According to DFT (PBEsol), BaSrLa2Co4O10 [I4/mmm] (remark: doubtful) has a cell volume V of 438.3 Å³ and a number of atoms in the cell of 36.
According to r²SCAN+D3(BJ), Te2SeO7 [Pmn21] has a cell volume V (Z = 2) of 304.3 Å³.
According to PET-OMat-S (machine-learned potential), Ti3Mn [Cmmm] has a cell volume V of 123.1 Å³, a number of atoms in the cell of 8 and a volume per atom of 15.39 Å³.
At the mBEEF level, ZnZrSc [P4/nmm] (remark: doubtful: the cell isn't fully relaxed) shows a cell volume V (Z = 2) of 124.8 Å³ and a volume per atom of 20.80 Å³.
At the SevenNet-0 (machine-learned potential) level, CaZn2Al2 [I4/mmm] shows a cell volume V (10 atoms) of 196.0 Å³.
At the r²SCAN+U level, titanium trifluoride (TiF₃) [Cmmm] shows a cell volume V (8 atoms) of 122.9 Å³ and a volume per atom of 15.36 Å³.
At the DFT (PBEsol) level, SnNiCuAg [P2₁/m] shows a cell volume V of 118.0 Å³ and a number of formula units Z of 2.
At the r²SCAN+rVV10 level, Co₂Nd₂NaSi₂ [I4/mmm] shows a cell volume V (14 atoms) of 303.9 Å³.
At the PET-OMat-S (machine-learned potential) level, HfTiO4 [P2/c] shows a cell volume V (12 atoms) of 136.0 Å³ and a volume per atom of 11.34 Å³.
At the DFT (PBEsol) level, Ga₂GeTe [I4̄2d] shows a cell volume V of 420.2 Å³, a number of atoms in the cell of 16 and a volume per atom of 26.26 Å³.
According to r2SCAN meta-GGA, Sc₄Si₇ [Fmm2] has a cell volume V of 743.6 Å³ and a number of atoms in the cell of 44.
According to r2SCAN meta-GGA, Li₈Ge [I4/mmm] has a cell volume V (18 atoms) of 325.3 Å³.
According to r2SCAN meta-GGA, Ta2AuAl [Cmm2] has a cell volume V of 136.1 Å³ and a number of formula units Z of 2.
At the r2SCAN meta-GGA level, ZnBaGe [P6₃/mmc] shows a cell volume V (Z = 2) of 165.8 Å³.
According to DFT-LDA, MgPb2SnS4 [P2/m] has a cell volume V (8 atoms) of 179.5 Å³.
At the rev-vdW-DF2 level, TlIF [C2/m] shows a cell volume V of 381.0 Å³, a number of atoms in the cell of 12 and a volume per atom of 31.75 Å³.
At the r2SCAN meta-GGA level, SrScTiPt2 [I-4m2] shows a cell volume V (10 atoms) of 221.1 Å³.
At the r²SCAN+rVV10 level, Ga₂InSe₄ [P4̄2m] shows a cell volume V of 190.4 Å³, a number of atoms in the cell of 7 and a volume per atom of 27.20 Å³.
At the DFT (PBEsol) level, In₂FeZr₆ [P6̄2m] shows a cell volume V (Z = 1) of 186.6 Å³ and a volume per atom of 20.74 Å³.
At the r2SCAN meta-GGA level, AlNb₄B [P4/mcc] shows a cell volume V of 186.6 Å³ and a number of formula units Z of 2.
According to r2SCAN meta-GGA, dihydroxyaluminum sodium carbonate (NaAl(CO₃)(OH)₂) [Imma] has a cell volume V of 389.6 Å³ and a number of atoms in the cell of 40.
At the r²SCAN+rVV10 level, CoICl [Pna21] shows a cell volume V (12 atoms) of 359.2 Å³.
At the DFT (PBE) level, Li2CS3 [P63/mcm] shows a cell volume V of 194.8 Å³ and a number of formula units Z of 2.
According to r2SCAN meta-GGA, AlBeZnSi₂N₅ [P1] has a cell volume V (Z = 4) of 381.2 Å³.
At the r2SCAN meta-GGA level, Mn₄Dy₃SrSi₄ [P4mm] shows a cell volume V (Z = 1) of 243.2 Å³ and a volume per atom of 20.27 Å³.
At the DFT (PBE) level, delta′-LiAl3 [Pm-3m] shows a cell volume V (4 atoms) of 65.43 Å³.
According to DFT (PBE), MoRu2Al [Fm-3m] has a cell volume V (Z = 4) of 230.2 Å³.
At the r2SCAN meta-GGA level, RePm₆O₁₂ [R3̄] shows a cell volume V (hexagonal axes) of 844.7 Å³ and a number of formula units Z of 3.
At the MACE-MPA-0 (machine-learned potential) level, beta-copper aluminum oxide shows a cell volume V (Z = 4) of 182.2 Å³.
According to PET-OMAD-S (machine-learned potential), ZrTaMo2Si8 [C222] has a cell volume V (24 atoms) of 340.9 Å³ and a volume per atom of 14.21 Å³.
According to r2SCAN meta-GGA, Hf₆C₅O [C2/m] has a cell volume V (24 atoms) of 297.4 Å³.
At the PET-MAD-S 1.6 (machine-learned potential) level, WIn [Pm3̄m] shows a cell volume V of 35.93 Å³ and a number of atoms in the cell of 2.